## Mn3Ir [Cmcm]
DFT-r2SCAN results
elastic constant (C11): 251 GPa
elastic constant (C12): 103 GPa
elastic constant (C13): 58.6 GPa
elastic constant (C22): 250 GPa
elastic constant (C23): 59.2 GPa
elastic constant (C33): 301 GPa

## Nb2NiAs [P21/m, #11]
DFT-r2SCAN results
elastic constant (C44): 134 GPa
elastic constant (C55): 86.7 GPa
elastic constant (C66): 97.6 GPa
elastic constant (C15): -4.9 GPa
elastic constant (C25): -1.9 GPa
elastic constant (C35): 25.3 GPa

## C12H10Br4Hg2N4 [P-1, #2]
r2SCAN+rVV10 results
elastic constant (C45): 0.4 GPa
elastic constant (C46): -1.6 GPa
elastic constant (C56): 2.0 GPa

## CeAgP4O12 [P21/c, #14]
r2SCAN+U results
elastic constant (C46): -1.7 GPa

## BaMgS2 [Pnma, #62]
r2SCAN+rVV10 results
elastic constant (C11): 71.7 GPa
elastic constant (C12): 25.1 GPa
elastic constant (C13): 25.4 GPa
elastic constant (C22): 101 GPa
elastic constant (C23): 38.1 GPa
elastic constant (C33): 81.2 GPa

## V3Mo3Si2 [Pmm2]
DFT-r2SCAN results
elastic constant (C11): 451 GPa
elastic constant (C12): 130 GPa
elastic constant (C13): 135 GPa
elastic constant (C22): 463 GPa
elastic constant (C23): 129 GPa
elastic constant (C33): 445 GPa

## Rh4Ge3P [Pm, #6]
DFT-r2SCAN results
elastic constant (C46): 1.5 GPa

## K2CuTaSe4 [Fddd, #70]
r2SCAN+rVV10 results
elastic constant (C44): 4.5 GPa
elastic constant (C55): 6.6 GPa
elastic constant (C66): 13.0 GPa

## Ni10ZnP3 [P-3m1, #164]
DFT-r2SCAN results
elastic constant (C11): 307 GPa
elastic constant (C12): 158 GPa
elastic constant (C13): 171 GPa
elastic constant (C33): 282 GPa
elastic constant (C44): 62.9 GPa
elastic constant (C14): 4.7 GPa

## ScSi3 [Cmcm, #63]
DFT-r2SCAN results
elastic constant (C11): 180 GPa
elastic constant (C12): 53.4 GPa
elastic constant (C13): 69.3 GPa
elastic constant (C22): 149 GPa
elastic constant (C23): 48.2 GPa
elastic constant (C33): 215 GPa

## Ir2Ga5 [C2/c, #15]
DFT-r2SCAN results
elastic constant (C46): 17.5 GPa

## C12H18Cu4I4N4 [P-1, #2]
r2SCAN+rVV10 results
elastic constant (C44): 18.6 GPa
elastic constant (C55): 11.3 GPa
elastic constant (C66): 8.3 GPa
elastic constant (C14): -4.2 GPa
elastic constant (C15): 0.4 GPa
elastic constant (C16): -1.5 GPa

## TiRhIrCu [Pmmm]
DFT-r2SCAN results
elastic constant (C11): 308 GPa
elastic constant (C12): 195 GPa
elastic constant (C13): 214 GPa
elastic constant (C22): 346 GPa
elastic constant (C23): 170 GPa
elastic constant (C33): 347 GPa

## SbS8Cl3 [P-1, #2]
r2SCAN+rVV10 results
elastic constant (C44): 5.1 GPa
elastic constant (C55): 6.8 GPa
elastic constant (C66): 7.0 GPa
elastic constant (C14): 1.1 GPa
elastic constant (C15): -0.2 GPa
elastic constant (C16): 1.1 GPa

## Ba2Sb2O2Se3 [C2/m, #12]
r2SCAN+rVV10 results
elastic constant (C46): 6.5 GPa

## Ba2SrFeO6 [Fm-3m]
r2SCAN+U results
elastic constant (C11): 216 GPa
elastic constant (C12): 56.7 GPa
elastic constant (C44): 28.8 GPa